First-principles data

formula; symmetry; theory; result
CsRb2As (cesium rubidium arsenide); Fm-3m, No. 225; SG4; volume of the unit cell (Z = 4) 613.6 Å³
Cd3HgSe3Te; P3m1, No. 156; DFT-PBEsol; "unit cell volume 237.7 Å³; number of atoms in the cell 8"
intermetallic Ti3Pb; P63/mmc, No. 194; DFT-r2SCAN; "unit cell volume 152.1 Å³; number of formula units Z 2"
Li6Fe5CoAs6 (lithium iron cobalt arsenide); C222, No. 21; DFT-r2SCAN; "unit-cell volume 558.0 Å³; number of atoms in the cell 36"
Mg2Ag5Cd; C2/m; r2SCAN+rVV10; "unit cell volume 281.4 Å³; number of atoms in the cell 16; volume per atom 17.59 Å³"
YMn6Ge6 (yttrium manganese germanide); P6/mmm, No. 191; DFT-PBE; volume of the conventional unit cell (13 atoms) 189.5 Å³
BaCaTa2O6 (barium calcium tantalum oxide); I-42m, No. 121; DFT-PBEsol; volume of the conventional unit cell (20 atoms) 261.9 Å³
Bi2CuO4; I4/mmm; DFT-r2SCAN; "cell volume V 191.9 Å³; number of formula units Z 2; volume per atom 13.71 Å³"
ordered InSb0.6As0.4; C2, No. 5; HISS; cell volume V (20 atoms) 632.6 Å³
In2Ga3AlAs3P3; Cm; MACE-MPA-0 (machine-learned potential); volume of the unit cell (24 atoms) 576.9 Å³
intermetallic LaRuSn3; I4mm, No. 107; DFT-r2SCAN; unit-cell volume (Z = 2) 251.6 Å³
Hg2Cd4SSe5; P3m1, No. 156; Stillinger-Weber (force field); "conventional cell volume (Z = 1) 327.7 Å³; volume per atom 27.30 Å³"